crystal  space group  theory  result
MnTi2Te6  P-3m1  r2SCAN+rVV10  energy above hull 10 meV/atom; cohesive energy 3.83 eV/atom; states at Fermi level 0.49 per eV per atom; unenhanced Sommerfeld coefficient 10.44 mJ/(mol K²); density 6.21 g/cm³; formation energy with spin-orbit coupling -0.680 eV/atom
La10MgGa9O30  No. 2  r²SCAN  energy above hull 19 meV/atom; cohesive energy 5.99 eV/atom; states at Fermi level 0.35 per eV per atom; unenhanced Sommerfeld coefficient 41.5 mJ/(mol K²); density 7.07 g/cm³
Ca2CuAuN  No. 123  r²SCAN  energy above hull 62 meV/atom; cohesive energy 3.93 eV/atom; states at Fermi level 0.42 per eV per atom; unenhanced Sommerfeld coefficient 4.95 mJ/(mol K²); density 6.42 g/cm³; formation energy with spin-orbit coupling -0.676 eV/atom
CaYRhGe2  No. 12  r²SCAN  energy above hull 49 meV/atom; cohesive energy 4.76 eV/atom; states at Fermi level 0.41 per eV per atom; unenhanced Sommerfeld coefficient 4.80 mJ/(mol K²); density 5.97 g/cm³
Ti2MoFe5B2  No. 127  r²SCAN  energy above hull 192 meV/atom; cohesive energy 5.29 eV/atom; states at Fermi level 0.09 per eV per atom; unenhanced Sommerfeld coefficient 2.1 mJ/(mol K²); density 7.66 g/cm³
CaRhBN  No. 129  r²SCAN  energy above hull 14 meV/atom; cohesive energy 5.63 eV/atom; states at Fermi level 0.24 per eV per atom; unenhanced Sommerfeld coefficient 2.24 mJ/(mol K²); density 5.37 g/cm³
PdAu4In  C2/m  r²SCAN  energy above hull 20 meV/atom; cohesive energy 3.55 eV/atom; states at Fermi level 0.30 per eV per atom; unenhanced Sommerfeld coefficient 4.26 mJ/(mol K²); density 15.91 g/cm³; formation energy with spin-orbit coupling -0.191 eV/atom
Ti4NSe5  No. 12  r²SCAN  energy above hull 118 meV/atom; cohesive energy 4.96 eV/atom; states at Fermi level 0.48 per eV per atom; unenhanced Sommerfeld coefficient 11.3 mJ/(mol K²); density 5.44 g/cm³